1. BaSrMg2SiGe (space group Imm2, #44): PET-OMat-S (machine-learned potential) unit cell volume 666.1 Å³, number of formula units Z 4, volume per atom 27.76 Å³
2. In2Ga2SSe3 (space group R3m, #160): r2SCAN+D3(BJ) unit cell volume (hexagonal axes, 24 atoms) 626.9 Å³
3. Zr3Nb4N8 (space group Cm, #8): DFT (r2SCAN) cell volume (30 atoms) 353.7 Å³
4. CaAl3Ge (space group I4mm): DFT (r2SCAN) conventional cell volume 205.2 Å³, number of formula units Z 2, volume per atom 20.52 Å³
5. HfTaC2 (space group P4/mmm, #123): WC unit cell volume 46.25 Å³, number of atoms in the cell 4
6. Ba2SrTlO (space group P4/mmm): hybrid DFT (HSE06) unit cell volume 159.1 Å³, number of formula units Z 1, volume per atom 31.81 Å³
7. ZnCoB (space group P4/nmm, #129): DFT (r2SCAN) volume of the conventional unit cell 60.96 Å³, number of atoms in the cell 6
8. Sr2ZrPdO6 (space group Fm-3m, #225): DFT (PBEsol) volume of the unit cell 515.5 Å³, number of formula units Z 4
9. AuTlBr4 (space group C2/m, #12): r2SCAN+rVV10 unit cell volume 388.8 Å³, number of atoms in the cell 12
10. SrAg3 (space group Pmmn): hybrid DFT (HSE06) volume of the conventional unit cell (Z = 2) 201.1 Å³, volume per atom 25.14 Å³
11. Zr3Nb11C4 (space group P4mm): DFT (r2SCAN) unit cell volume (18 atoms) 284.6 Å³
12. EuTlSSe (space group R3m, #160): MACE-MPA-0 (machine-learned potential) volume of the conventional unit cell (hexagonal axes, 12 atoms) 350.9 Å³, volume per atom 29.24 Å³
13. Pb4Cd2S3Se3 (space group C2/m, #12): DFT (r2SCAN) unit cell volume 622.8 Å³, number of atoms in the cell 24
14. HgF (space group Fm-3m, #225): r2SCAN+D3(BJ) unit cell volume 139.1 Å³, number of atoms in the cell 8
15. InGa5Al2P8 (space group I-4): SevenNet-l3i5 (machine-learned potential) unit cell volume (32 atoms) 687.2 Å³, volume per atom 21.48 Å³
16. Sn2Ga2Te5 (space group P-3m1, #164): rev-vdW-DF2 cell volume V 263.5 Å³, number of formula units Z 1
17. PbZn4Te5 (space group R3m): r2SCAN+rVV10+SOC volume of the unit cell (hexagonal axes) 931.0 Å³, number of formula units Z 3
18. NdAlSi2 (space group P-3m1): DFT (PBEsol) unit-cell volume 159.7 Å³, number of formula units Z 2
19. TiVCSi (space group Pmm2, #25): DFT (r2SCAN) cell volume 101.2 Å³, number of formula units Z 2
20. rock-salt CdS (space group Fm-3m): DFT (PBEsol) unit cell volume (Z = 4) 157.2 Å³
21. Zn2Al3CrO8 (space group R-3m, #166): r2SCAN+U cell volume (hexagonal axes) 405.3 Å³, number of atoms in the cell 42, volume per atom 9.650 Å³
22. Dy2O2Se (space group P-3m1, #164): DFT (r2SCAN) volume of the conventional unit cell 86.79 Å³, number of atoms in the cell 5, volume per atom 17.36 Å³
23. PbBi2Te4 (space group R-3m): HSE06+D3 unit cell volume (hexagonal axes) 682.7 Å³, number of formula units Z 3, volume per atom 32.51 Å³
24. TiNbMo2 (space group Imm2, #44): rev-vdW-DF2 cell volume 130.5 Å³, number of atoms in the cell 8